First-principles data

According to HSE06, AgGaTeSe [I2₁2₁2₁] has a total moment μ_tot of 0.00 μB per formula unit.

According to PBEsol, Eu2Zn3In [Cm] (remark: another spin order may be lower) has a total spin moment of 14.16 μB per formula unit.

At the r2SCAN level, Lu3Zr2N2 [P-3m1] shows a magnetic moment per formula unit of 0.00 μB.

According to r2SCAN, GaZr2MoN5 [P21/c] has a net magnetic moment of 0.00 μB/formula unit.

According to HSE06, AgZn2ScO4 [P-3m1] has a magnetic moment of 0.00 μB/formula unit.

According to r2SCAN, BaTiN₂ [P4/nmm] has a magnetic moment per formula unit of 0.00 μB.

According to r2SCAN, VW₃C₄ [R3m] has a total magnetic moment of 0.75 μB per formula unit.

According to r²SCAN0, Sr26InO27 [Fm-3m] (remark: the magnetic order is undecided) has a net moment of 1.00 μB/formula unit.

According to r2SCAN, VNi₉Sn₂ [P4/mmm] has a total magnetic moment per formula unit of 0.00 μB.

According to BEEF-vdW, Mg₄Ni₃Pt₉ [Pm-3m] (remark: the magnetic order is undecided) has a total spin moment of 3.09 μB/formula unit.

At the r2SCAN level, VPtS₄ [P2/m] (remark: another spin order may be lower) shows a magnetic moment per formula unit of 1.06 μB.

At the r²SCAN+rVV10 level, RbBaI₃ [R-3] shows a magnetic moment of 0.00 μB per formula unit.